Simulation summary

Within r²SCAN, cubic chromium disulfide (CrS2) (Fd-3m) is found to have a lightness (L*) of 58, a CIELAB a* of 2, a b* value of -14 and a C* (CIELAB color) of 15.
Within r²SCAN, tetragonal Cr4MnNb5 (P4/mmm) is found to have a lightness (L*) of 81, a CIELAB a* of -1, a b* value of -1 and a C* (CIELAB color) of 2.
Within r²SCAN, rhombohedral Fe3Pt (R-3m) is found to have a lightness (L*) of 80, a CIELAB a* of 0.00, a b* value of 4 and a C* (CIELAB color) of 4.
hexagonal AlAuCa (P-62m) was studied in r²SCAN, where its lightness (L*) equals 79, its CIELAB a* equals -8, its b* value equals 0.00 and its C* (CIELAB color) equals 8.